Computed values

According to PBEsol, HfZr2Pt3 in Immm has a unit cell volume of 222.2 Å³, a number of formula units Z of 2 and a volume per atom of 18.52 Å³.
At the HSE06 level, Mo2PtRh in Cmmm shows a unit cell volume (Z = 2) of 116.6 Å³.
At the LDA level, CaRb2Se4Zn2 in No. 12 shows a unit cell volume of 470.1 Å³ and a number of formula units Z of 2.
At the PET-OMat-S (machine-learned potential) level, AuGeSr in No. 187 shows a unit cell volume of 77.57 Å³, a number of atoms in the cell of 3 and a volume per atom of 25.86 Å³.
At the PBEsol level, HfNV2 in No. 129 shows a unit cell volume of 100.1 Å³, a number of formula units Z of 2 and a volume per atom of 12.51 Å³.
According to r2SCAN-L, Ga3InN4 in No. 160 has a unit cell volume (hexagonal axes) of 300.8 Å³, a number of formula units Z of 3 and a volume per atom of 12.53 Å³.
At the PBEsol level, TaCuGe in Pnma shows a unit cell volume (Z = 4) of 172.5 Å³.
At the r2SCAN+rVV10 level, LiCa2CuN2 in P42/mnm shows a unit cell volume of 180.8 Å³ and a number of atoms in the cell of 12.